First-principles data

At the r²SCAN level, Ba3MgNp2O9 (P-3m1, trigonal) shows a net magnetic moment of 0.00 μB per atom.
At the r²SCAN+SOC level, conduction-band electrons in Sr6BiAl(BO3)6 (R-3, rhombohedral) (remark: The electrons are so heavy that they may hop rather than move in bands, which the calculation assumes) shows a highest power factor over relaxation time (300 K) of 2.6 ×10¹⁰ W/(m K² s), a highest power factor over relaxation time (600 K) of 1.5 ×10¹⁰ W/(m K² s) and a highest power factor over relaxation time (900 K) of 1.1 ×10¹⁰ W/(m K² s).
According to r²SCAN, Mg3MoN4 (Pmn2_1, orthorhombic) has a rms displacement at 298 K (N, a) of 0.072 Å, a rms displacement at 298 K (N, b) of 0.073 Å and a rms displacement at 298 K (N, c) of 0.080 Å.
At the r²SCAN with HSE06 band edges level, Ag_Mg in Ag2MgSnS4 (I-4, tetragonal) (Δμ at the growth limit of lowest defect ΔH_f) shows a formation energy with Fermi level at valence band top (charge -1) of 1.30 eV.